DFT results

| Formula | Symmetry | Functional | Cell volume (5 atoms) [Å³] | Volume per atom [Å³] |
|---|---|---|---|---|
| Ir2 Ru1 Si2 | #164 | vdW-DF-cx | 70.80 | 14.16 |